Computed values

Compound & Space group & System & Theory & Remark & Result \\
\hline
Li$_{3}$Sr$_{2}$C$_{6}$O$_{6}$N$_{6}$F & P6$_{3}$/m, No. 176 & T/K = 600 & r2SCAN meta-GGA & - & κ$_{lat}$ (a axis) 1.4 W/m-K; lattice thermal conductivity along the b axis 1.4 W/m-K; lattice thermal conductivity κ$_{l}$ in the c direction 1.2 W/m-K \\
Zn4InAlO7 & P63/mmc & - & DFT (PBEsol) & - & average electron effective mass 0.22 m0 \\
melt-quenched amorphous hafnium yttrium oxide (Hf$_{0.6}$Y$_{0.4}$O$_{1.8}$) & - & - & r2SCAN+rVV10 & a learned potential made the glass & ion-clamped dielectric constant 4.22; total static dielectric constant 21.0 \\
SrHfCu10 & Pmmm & - & r2SCAN meta-GGA & - & Hf NQCC (absolute value) 1518 MHz; frequency of the uppermost Hf NQR line 317 MHz \\